Computed values

## Mg3ZnSe4 [P-43m], Al on Mg's site
DD-RSH-CAM results
transition level above valence band (+1/0): 4.07 eV
transition level below conduction band (+1/0): 0.05 eV
transition level above valence band (0/-1): 4.08 eV
transition level below conduction band (0/-1): 0.04 eV

## orthorhombic PtSiSb [Pbca], Te-for-Sb substitution (Te_Sb)
hybrid DFT (HSE06) results
transition level above valence band (+1/0): 0.38 eV
transition level below conduction band (+1/0): 0.00 eV

## tetragonal BaMgBiF [P4/nmm], Ba vacancy (V_Ba)
hybrid DFT (HSE06) results
remark: further charges may be stable
transition level above valence band (0/-1): 0.05 eV
transition level below conduction band (0/-1): 1.45 eV
transition level above valence band (-1/-2): 0.19 eV
transition level below conduction band (-1/-2): 1.31 eV

## 4H-silicon carbide, In-for-C substitution (In_C), site 2b at 1/3 2/3 0.44
hybrid DFT (HSE06) results
remark: further charges may be stable
transition level above valence band (0/-1): 2.07 eV
transition level below conduction band (0/-1): 1.07 eV